Calculated properties

[r2SCAN+rVV10] triclinic C15H11NO2S (P-1): distance to the next valence band = 0.08 eV
[r²SCAN] amorphous gallium-germanium-arsenic-selenium (12 at.% Ga, 11 at.% Ge, 28 at.% As and 49 at.% Se) (remark: a learned potential made the glass): static dielectric constant = 13.198